Calculated properties

Calculations on Zn3BeTe4 (No. 121) with r²SCAN+rVV10 yield a bulk modulus B of 54 GPa.
With r2SCAN, we obtain for Au on AlN(10-10) a specific interfacial energy of 1.89 J m-2.
Calculations on Rh2PdIn4 (I4/mmm) with r2SCAN yield a partial DOS of Rh 4d states at EF per eV and Rh atom of 0.56, a partial DOS of Pd 4d states at EF per eV and Pd atom of 0.19, a partial DOS of In 5s states at EF per eV and In atom of 0.040 and a partial DOS of In 5p states at EF per eV and In atom of 0.29.
Calculations on the neutral Si vacancy in CuAl2Si2O7F2 (No. 62) (at the Si-rich extreme) with r2SCAN yield a variation of the total magnetic moment of 0.0 μB.
Calculations on Mg5Rh4Pd (No. 123) with r2SCAN yield an optical dielectric constant (real part, 633 nm) of -7.9 and an optical dielectric constant (imaginary part, 633 nm) of 15.
With r²SCAN+U, we obtain for MnSO4 (Cmcm) an enthalpy of formation of -1.85 eV atom⁻¹. In experiments on it, the formation enthalpy is -1064 kJ/mol (298 K).
Calculations on La4PdAgAu2 (No. 166) with r2SCAN yield an optical dielectric constant (real part, 633 nm) of -1.6 and an optical dielectric constant (imaginary part, 633 nm) of 15.
Calculations on cubic Sr3SnO(100) grown on orthorhombic GeSe(100), coincidence cell 2 with r²SCAN+rVV10 yield a shortest distance across the interface of 3.12 Å and a potential step due to the interface dipole of -0.722 eV.
Calculations on C16H15BrN2OS2 (No. 2) with r²SCAN+rVV10 yield a closest H–N contact distance of 1.03 Å, a closest C–H contact distance of 1.08 Å, a closest C–N contact distance of 1.29 Å, a closest C–O contact distance of 1.35 Å, a smallest carbon–carbon separation d_min of 1.38 Å and a closest C–S contact distance of 1.66 Å.
Calculations on MgO (No. 72) with r2SCAN yield an a-axis electron effective mass of 0.38 m0, an electron mass parallel to the b-axis of 0.42 m0 and an electron effective mass along c of 0.46 m0.
Calculations on ordered RbNaSe0.5S0.5 (No. 99) with HSE06 yield a calculated minimum direct energy gap of 3.23 eV and a bandgap calculated with spin–orbit coupling (SOC) of 3.07 eV.
Calculations on La3Ni3Ir (No. 63) with r2SCAN yield a volume-normalized absorption cross section of a small nanosphere in water (400–700 nm) of 13 μm²/μm³ and a volume-normalized absorption cross section of a small nanosphere in water (700–1350 nm) of 4.4 μm²/μm³.